{"formula": "monoclinic In2Ag2Te3Se", "sg": "Pc", "xc": "HSE", "formation energy [eV/atom]": -0.44}
{"formula": "VFe4AlSi2", "sg": "R-3m", "case": "holes", "xc": "r2SCAN + spin-orbit coupling", "remark": "The undoped crystal's own electrons and holes change the coefficient by 10 μV/K or more up to 10¹⁸ per cm³ at 600 K and up to 10¹⁹ at 900 K, and the second set's often at heavier doping and lower temperature too. Those values hang on the gap, and on giving electrons and holes the same relaxation time", "Seebeck coefficient at 300 K (doping 1e+18 per cm³) [μV/K]": 540, "Seebeck coefficient at 300 K (doping 1e+19 per cm³) [μV/K]": 344, "Seebeck coefficient at 300 K (doping 1e+20 per cm³) [μV/K]": 164, "Seebeck coefficient at 300 K (doping 1e+21 per cm³) [μV/K]": 51}
{"formula": "HfRuPtGa", "sg": "I-4m2", "xc": "r²SCAN", "interband ε2 (0.5 eV)": 5.2, "interband ε2 (0.75 eV)": 7.7, "interband ε2 (1 eV)": 11, "interband ε2 (1.25 eV)": 12, "interband ε2 (1.5 eV)": 13, "interband ε2 (2 eV)": 18}
{"formula": "monoclinic AlFe2MnC", "sg": "C2/m", "xc": "r²SCAN", "resistivity times mean free path along worst axis [×10⁻¹⁶ Ω m²]": 29.2}
{"formula": "Nb2Mn3Ge", "sg": "P63/mmc", "xc": "r²SCAN", "formation energy [eV/atom]": -0.19}
{"formula": "monoclinic Hf3ScS6(131) surface", "sg": "C2/m", "xc": "GGA-PBEsol", "surface energy [J/m2]": 0.64}
{"formula": "cubic BiSr3Br3", "sg": "Pm-3m", "xc": "PET-OMAD-S+D3(BJ) (machine-learned potential)", "longitudinal speed of sound in a polycrystal [km/s]": 3.378, "transverse speed of sound in a polycrystal [km/s]": 1.941, "elastic Debye temperature [K]": 194.7}
{"formula": "monoclinic Pd8SbTe2", "sg": "C2/m", "xc": "r²SCAN", "width of hyperbolic range [eV]": 0.00, "mean interband ε2 from 800 to 2500 nm": 30}
{"formula": "Sc2Ti2Sn2O", "sg": "I4/mmm", "xc": "r²SCAN", "plasma frequency [eV]": 2.01, "rms Fermi velocity [×10⁵ m/s]": 2.30, "resistivity times mean free path [×10⁻¹⁶ Ω m²]": 31.1, "lowest plasma frequency [eV]": 1.69, "highest plasma frequency [eV]": 2.16, "resistivity times mean free path along best axis [×10⁻¹⁶ Ω m²]": 27.9}
{"formula": "monoclinic PtAc3O6", "sg": "P2/m", "xc": "r²SCAN", "electron density of states mass [m_e]": 7.7, "effective density of conduction states at 300 K [per cm³]": 5.3e+20, "distance to the next conduction band of its spin [eV]": 2.38, "hole mass [m_e]": 4.3, "hole density of states mass [m_e]": 5.4, "effective density of valence states at 300 K [per cm³]": 3.2e+20}
{"formula": "rhombohedral TaBS", "sg": "R-3m", "xc": "rVV10", "lowest optical phonon at the zone centre (negative if imaginary) [cm⁻¹]": 105.1}
{"formula": "monoclinic TiSrBaTe4", "sg": "P2_1/m", "xc": "PBE0+SOC", "highest zone-centre vibration of the computed cell [cm⁻¹]": 321.6}
{"formula": "triclinic C7H7Cl2NO2S", "sg": "P-1", "xc": "r2SCAN+rVV10", "elastic constant (C45) [GPa]": 0.9, "elastic constant (C46) [GPa]": -0.8, "elastic constant (C56) [GPa]": 0.4}
{"formula": "Co3Se4", "sg": "I41/amd", "case": "P substituting for Se, 1 in 16", "xc": "r²SCAN", "substitution energy [eV]": 0.38}
{"formula": "trigonal Nb2HfC3", "sg": "P-3m1", "xc": "r²SCAN", "bulk modulus [GPa]": 289}
{"formula": "tetragonal Al2SbP", "sg": "I-42d", "case": "conduction electrons", "xc": "HSE06 + spin-orbit coupling", "Seebeck coefficient at 900 K (doping 1e+18 per cm³) [μV/K]": -615, "Seebeck coefficient at 900 K (doping 1e+19 per cm³) [μV/K]": -418, "Seebeck coefficient at 900 K (doping 1e+20 per cm³) [μV/K]": -228, "Seebeck coefficient at 900 K (doping 1e+21 per cm³) [μV/K]": -87}
{"formula": "Fm-3m Pt(100) on Fm-3m LaMg3(100)", "xc": "r2SCAN+rVV10", "work of separation [J/m²]": 4.30, "shortest distance across [Å]": 2.50, "contact potential [eV]": 2.45}
{"formula": "hexagonal OsHfSi", "sg": "P-62m", "xc": "r²SCAN", "nearest neighbours (Os–Si) [Å]": 2.47, "nearest neighbours (Hf–Si) [Å]": 2.72}
{"formula": "triclinic Cr3CoY4O12", "sg": "P-1", "xc": "r2SCAN+U", "field gradient Vzz (Co) [×10²¹ V/m²]": -2.53, "field gradient's asymmetry (Co)": 0.84, "quadrupole coupling size (Co) [MHz]": 25.7, "highest NQR line (Co) [MHz]": 5.08}
{"formula": "rhombohedral Co8MgSc3", "sg": "R3m", "xc": "r²SCAN", "mean Bader charge (Sc) [e]": 1.48, "mean Bader charge (Mg) [e]": 1.55, "mean Bader charge (Co) [e]": -0.75}
{"formula": "monoclinic TcHg2O2F4", "sg": "C2/m", "xc": "r2SCAN+rVV10", "volume [Å³/atom]": 15.0}
{"formula": "orthorhombic Hg3CdRh2", "sg": "Cmmm", "case": "+1.5% strain applied along the [010] axis", "xc": "HISS+SOC", "calculated band gap [eV]": 0.00}
{"formula": "RbTlOsCl6", "sg": "C2", "xc": "r2SCAN+rVV10", "electrons per atom (filled shells, Rb 4p)": 6.0, "band centre from the valence band top (filled shells, Rb 4p) [eV]": -10.31, "electrons per atom (filled shells, Tl 6s)": 1.9, "band centre from the valence band top (filled shells, Tl 6s) [eV]": -4.06, "electrons per atom (filled shells, Tl 6p)": 0.8, "electrons per atom (filled shells, Os 5d)": 6.0}
{"formula": "cubic HfURb2O6", "sg": "Fm-3m", "xc": "r²SCAN", "formation energy [eV/atom]": -3.10}